DFT results

## Ta2WMoP4 (Pmm2)
PET-OMAD-S (machine-learned potential) results
conventional cell volume: 118.0 Å³
number of atoms in the cell: 8

## Cs3Ta2Te6 (Cm)
r²SCAN results
conventional cell volume: 963.8 Å³
number of atoms in the cell: 22
volume per atom: 43.81 Å³

## CO2 (carbon dioxide) (P21/c)
PET-OMAD-S (machine-learned potential) results
conventional cell volume (Z = 16): 357.6 Å³

## Ag2Se (Pn-3m)
GGA-PBEsol results
conventional cell volume: 174.6 Å³
number of formula units Z: 2
volume per atom: 29.11 Å³

## HfTi3Si4 (P21/m)
MACE-MPA-0 (machine-learned potential) results
conventional cell volume: 246.2 Å³
number of atoms in the cell: 16

## Au4InSb (F-43m)
GGA-PBEsol results
conventional cell volume: 478.5 Å³
number of atoms in the cell: 24

## AlScZr2 (P4mm)
GGA-PBEsol results
conventional cell volume: 83.15 Å³
number of atoms in the cell: 4

## MgIrLi2 (Fmmm)
GGA-PBEsol results
conventional cell volume: 229.6 Å³
number of formula units Z: 4

## Ti5N6 (C2/m)
r²SCAN results
conventional cell volume: 220.9 Å³
number of atoms in the cell: 22

## Cs3LiGe9 (P4)
r²SCAN results
conventional cell volume (Z = 1): 496.7 Å³

## LiTaMoO6 (R3)
r²SCAN results
conventional cell volume (hexagonal axes): 312.1 Å³
number of formula units Z: 3

## TiTaCu2Ge4 (P4mm)
PET-OMat-S (machine-learned potential) results
conventional cell volume (8 atoms): 122.1 Å³
volume per atom: 15.27 Å³

## Hf2Ag (I4/mmm)
optB86b-vdW results
conventional cell volume (Z = 2): 121.1 Å³
volume per atom: 20.18 Å³

## NaTl-type LiCd
GGA-PBEsol results
conventional cell volume: 288.2 Å³
number of atoms in the cell: 16

## Y20Sn12C (P2/m)
r²SCAN results
conventional cell volume (33 atoms): 916.4 Å³
volume per atom: 27.77 Å³

## MgYRh2SnSi (C2/m)
PET-OMat-S (machine-learned potential) results
conventional cell volume: 445.8 Å³
number of formula units Z: 4

## Cs2PrSbSe (C2/m)
GGA-PBE results
conventional cell volume (Z = 4): 1009 Å³
volume per atom: 50.44 Å³

## Ge3Si3N8 (P-6)
GGA-PBE results
conventional cell volume: 162.4 Å³
number of formula units Z: 1

## CoPt2Ni (Pmm2)
r²SCAN results
conventional cell volume (Z = 1): 53.12 Å³

## K2TiO3 (potassium metatitanate) (Cmcm)
HSE results
conventional cell volume: 383.5 Å³
number of atoms in the cell: 24

## Nb2AlC MAX phase (P63/mmc)
r²SCAN results
conventional cell volume: 116.4 Å³
number of atoms in the cell: 8

## SrAl2ZrO6 (R32)
MACE-MPA-0 (machine-learned potential) results
conventional cell volume (hexagonal axes, 30 atoms): 315.9 Å³

## RbCuZrS3 (Cmcm)
r²SCAN results
conventional cell volume: 545.8 Å³
number of formula units Z: 4
volume per atom: 22.74 Å³

## V2C (divanadium carbide) (R-3m)
r²SCAN+rVV10 results
conventional cell volume (hexagonal axes, 9 atoms): 98.50 Å³